DFT results

argyrodite Cu8SiS6 was studied in DFT-HSE06, where its formation energy from the elements equals -0.4 eV/atom.

Within r2SCAN+rVV10, Ag2PuCl6 (P21/c) is found to have a ΔE_hull of 10 meV/atom, an energy of cohesion of 3.48 eV/atom, a ρ of 4.84 g/cc and a formation energy per atom including spin-orbit coupling of -1.493 eV/atom.

Within DFT-r2SCAN, Ti6InGa intermetallic (P-6m2) is found to have an ε_2^inter(0.5 eV) of 85, an ε_2^inter(0.75 eV) of 63, an ε_2^inter(1 eV) of 48, an ε_2^inter(1.25 eV) of 32, an ε_2^inter(1.5 eV) of 21 and an ε_2^inter(2 eV) of 23.

the copper indium selenide CuIn2Se4 (I-4) was studied in r2SCAN+rVV10, where its CIELAB lightness L* equals 53, its CIELAB a* equals -3, its b* value equals -14 and its CIE 1976 a,b chroma equals 14.

the cesium terbium cadmium telluride CsTbCdTe3 (Cmcm) was studied in r2SCAN+rVV10, where its bulk modulus B equals 22 GPa.

YIr2P2 (P4/nmm) was studied in SevenNet-l3i5 (machine-learned potential), where its lowest optical phonon frequency at Γ (imaginary shown as negative) equals 63.68 cm^-1.

Sr(Hf)–Y(Hf) in polar orthorhombic HfO2 (Pca2_1) was studied in PBE0 (remark: the host may rearrange around Sr_Hf(+1)), where its binding energy (energy released on pairing) for Sr(Hf)[1+] + Y(Hf)[1-] -> (Sr(Hf)–Y(Hf))[0] equals 0.38 eV.

amorphous titanium zirconium aluminum oxide (Zr/(Ti+Zr+Al) = 0.35, Al/(Ti+Zr+Al) = 0.09) was studied in r2SCAN+rVV10 (remark: a learned potential made the glass), where its harmonic vibrational heat capacity per unit mass at 500 K equals 0.700 J/(g K) and its harmonic vibrational heat capacity per unit mass at 600 K equals 0.727 J/(g K).

Within r2SCAN-L, SrMgCu2Zn2 intermetallic (P-3m1) is found to have a cell volume per atom of 19 Å^3/atom.

Within GFN1-xTB (tight binding), PbTe2 (I4/mcm) (+2.25% shear strain between [110] and [001]) is found to have an elastic strain energy of 2.514 meV/atom and a τ of 1.290 GPa.

Within HSE12s, the vanadium tantalum niobium carbide VTa2NbC4 (Cmmm) is found to have a cell volume per atom of 10 Å^3/atom.

a hexagonal GaN (11-20)/rock-salt CdO (100) junction, coincidence cell 2 was studied in r2SCAN+rVV10, where its W_sep equals 1.30 J m⁻², its minimum interfacial distance equals 1.97 Å and its interfacial dipole shift equals 1.56 eV.

Within r2SCAN+rVV10, the silver magnesium iodide Ag2Mg3I8 (C2/m) is found to have a ΔE_hull of 25 meV/atom, an energy of cohesion of 2.70 eV/atom, a ρ of 4.92 g/cc and a formation energy per atom including spin-orbit coupling of -0.887 eV/atom.

Zr2Os3Ga intermetallic (P6_3/mmc) was studied in DFT (LDA), where its cell volume per atom equals 16 Å^3/atom.

The Au(Mo) defect in A15 Mo3Sn (1 in 24) was studied in r2SCAN+D3(BJ)-ATM+SOC, where its N(E) within ~0.4 eV of E_F equals 0.586 states/eV per atom.

Within DFT-r2SCAN, MgHfPdCu intermetallic (F-43m) is found to have a 5d-projected local density of states at the Fermi level per eV per hafnium atom of 1.31, a 4d-projected local density of states at the Fermi level per eV per palladium atom of 0.21 and a 3d-projected local density of states at the Fermi level per eV per copper atom of 0.15.

Within DFT-r2SCAN, the tantalum niobium tungsten boride Ta2NbWB4 (Amm2) is found to have a formation energy from the elements of -0.8 eV/atom.

PmGdV2O8 (I-4m2) was studied in DFT-r2SCAN (remark: 4f levels left out), where its ΔE_hull equals 1 meV/atom, its ρ equals 5.26 g/cc and its net magnetic moment excluding Pm 4f moments equals 7 μB per formula unit.

Within DFT-HSE06, the F(S) defect in gold gallium sulfide AuGaS2 (Cc) (site 4a at 0.17 0.38 0.18) is found to have a (1+/1-) level relative to the valence band maximum of 1.16 eV, a (1+/1-) level's depth below the conduction band minimum of 0.99 eV, a (1-/3-) level relative to the valence band maximum of 2.11 eV and a (1-/3-) level's depth below the conduction band minimum of 0.03 eV.

Within DFT-HSE06, BiZnF5 (P21/c) is found to have a calculated bandgap of 5.9 eV.

Cs2Be2PAs (P-6m2) was studied in rSCAN, where its cell volume per atom equals 25 Å^3/atom.

CaLaPt4In2 intermetallic (P-6m2) was studied in DFT-r2SCAN, where its mean Bader atomic volume of calcium equals 12.8 Å3, its mean Bader atomic volume of lanthanum equals 20.5 Å3, its mean Bader atomic volume of platinum equals 24.6 Å3 and its mean Bader atomic volume of indium equals 19.0 Å3.

Within DFT-r2SCAN, the nickel zinc boride Ni6ZnB2 (Immm) is found to have a C_abs/V of a small sphere in water (400–700 nm) of 18 μm²/μm³ and a C_abs/V of a small sphere in water (700–1350 nm) of 4.2 μm²/μm³.

Within DFT-HSE06, N(As)–Se(As) in zinc-blende GaAs is found to have a binding energy (energy released on pairing) for E_F at the VBM of 0.03 eV, a binding energy (energy released on pairing) for E_F at midgap of 0.03 eV and a binding energy (energy released on pairing) for neutral pair from neutral constituents of 0.03 eV.